Calculations on interstitial Co in BaSiO3 in P212121 with r2SCAN yield a Co binding energy (one added atom) of -3.93 eV, a relaxation volume Ω_rel of an interstitial cobalt atom of 25.9 Å³ and a Co-induced change in net cell magnetic moment (one atom added) of 1 Bohr magnetons.